DFT results

rVV10 run on TlAgSe₂ in P3̄1m, trigonal finished: unit cell volume = 714.0 Å³, number of formula units Z = 6
WC run on Cd3HgSe3S in Amm2 finished: unit cell volume (16 atoms) = 434.0 Å³